Calculated properties

[BEEF-vdW] tetragonal AgMnSe2 (space group I-42d) (remark: not the ground state): density of states within about 0.2 eV of the Fermi energy = 0.974 states/eV per atom, maximum atom-resolved spin moment = 3.713 Bohr magnetons